Calculated properties

r²SCAN predicts that interstitial S in α-Sr2V2O7 (space group P-1) has a binding energy of a single interstitial S atom of -1.68 eV, a relaxation volume of one S interstitial of 18.5 Å^3 and a change in total magnetic moment of the cell on adding one S atom of 0.00 Bohr magnetons.